Computed values

* Sr2GaSn3 (space group Pmm2, orthorhombic): DFT-r2SCAN plasma energy 4.55 eV, r.m.s. Fermi speed 8.21 ×10⁵ m/s, interconnect figure of merit ρλ 20.5 ×10⁻¹⁶ Ω m², lowest free-carrier plasma energy 3.38 eV, largest principal plasma frequency 5.96 eV, ρ_0λ along the best axis 13.5 ×10⁻¹⁶ Ω m²
* Lu2Nb2S3O5 (space group P1, triclinic): DFT-r2SCAN hole eff. mass (directional harmonic avg.) 0.929 m_e, highest zone-center phonon frequency of the computed cell 752.0 1/cm
* AgCd3 (space group P-6m2, hexagonal): DFT-r2SCAN crystal density 9.21 g/cm3, E_compound − E_competing phases 20 meV/atom, atomization energy per atom 1.55 eV/atom, electronic DOS g(E_F) 0.27 per eV per atom
* YCoW2O8 (space group Pc, monoclinic): r2SCAN+U maximum magnetic moment on an individual atom 2.57 Bohr magnetons, saturation magnetisation μ_0M_s 0.24 T